{"compound": "MnNb (010) surface", "space_group": "Cmmm", "system": "11.1 Å film", "method": "DFT (LDA)", "net spin moment [Bohr magnetons per atom]": 0.3}
{"compound": "lead metastannate", "space_group": "P6322", "method": "DFT (r2SCAN)", "mass density [g/cm³]": 7.13, "energy relative to the most stable decomposition products [meV/atom]": 20, "E_coh per atom [eV per atom]": 4.54, "observed": "PbSnO3 (phase not stated): density 8.1 g/cm³"}
{"compound": "BiLiMoO6", "space_group": "Imma", "method": "DFT (PBEsol)", "conduction-band effective mass [m_0]": 1.07}
{"compound": "ZnMnS2", "space_group": "Pna21", "method": "DFT (r2SCAN)", "mass density [g/cm³]": 3.73, "energy relative to the most stable decomposition products [meV/atom]": 11, "E_coh per atom [eV per atom]": 3.69}
{"compound": "V3Ga2", "space_group": "P4/mbm", "method": "DFT (PBE)", "mass density [g/cm³]": 6.79, "energy relative to the most stable decomposition products [meV/atom]": 84, "E_coh per atom [eV per atom]": 4.40, "density of states at the Fermi energy [per eV per atom]": 0.52}
{"compound": "AgLa3S7Si", "space_group": "P63", "system": "neutral La self-interstitial, 24-atom cell", "method": "r2SCAN+rVV10", "theoretical largest eigenvalue gap in the neighborhood of the Fermi level [eV]": 0.999, "theoretical ε(lowest unoccupied) − ε(highest occupied) [eV]": 0.000}
{"compound": "AgCdF5", "space_group": "C2/c", "method": "DFT (r2SCAN)", "mass density [g/cm³]": 4.87, "E_coh per atom [eV per atom]": 2.87}
{"compound": "Ba2CoNiO6", "space_group": "Pmma", "method": "DFT (r2SCAN)", "mass density [g/cm³]": 6.18, "energy relative to the most stable decomposition products [meV/atom]": -3, "E_coh per atom [eV per atom]": 5.05, "density of states at the Fermi energy [per eV per atom]": 0.23}
{"compound": "calcite CaCO3", "space_group": "R-3c", "method": "DFT (PBEsol)", "theoretical E_g (direct) [eV]": 5.096}
{"compound": "ordered GeS1.25Te0.75", "space_group": "Pm", "method": "PBE+D3(BJ)", "density of states N(E) averaged over approximately E_F ± 0.4 eV [states/eV per atom]": 0.344}
{"compound": "S2SeZn", "space_group": "Ama2", "method": "DFT (r2SCAN)", "mass density [g/cm³]": 3.71, "energy relative to the most stable decomposition products [meV/atom]": 155, "E_coh per atom [eV per atom]": 2.81}
{"compound": "Ca3BiF4", "space_group": "P4/mmm", "method": "DFT (r2SCAN)", "atomic volume [Å^3/atom]": 18}
{"compound": "B2NiPt2", "space_group": "P63/mmc", "method": "DFT (r2SCAN)", "compression modulus [GPa]": 234}
{"compound": "H6Li2MnO6", "space_group": "P-3", "method": "r2SCAN+rVV10", "mass density [g/cm³]": 2.70, "energy relative to the most stable decomposition products [meV/atom]": 26, "E_coh per atom [eV per atom]": 4.06}
{"compound": "PbZnTe2", "space_group": "P63mc", "system": "sheet, 1 layer", "method": "PBE+D3(BJ)", "cleaving energy [J/m²]": 0.3}
{"compound": "ClIZr", "space_group": "P-6m2", "system": "temperature: 300", "method": "Boltzmann equation in PET-MAD (on a structure that the potential relaxed and DFT didn't)", "direction-averaged lattice thermal conductivity at 300 K from the phonon BTE with a machine-learning interatomic potential [W/mK]": 8.60, "maximum directional lattice thermal conductivity κ_lat at T = 300 K (BTE with MLIP force constants) [W/mK]": 12.70, "MLIP-BTE phonon thermal conductivity at 300 K, minimised over all directions [W/mK]": 0.30, "max/min LTC anisotropy at 300 K (MLIP-BTE)": 50.05, "κ_L,avg (300 K, isotopically pure, BTE, MLIP) [W/mK]": 8.80, "average phonon linewidth as a percentage of frequency at 300 K from a BTE calculation with a machine learning potential (MLP) [%]": 1.1}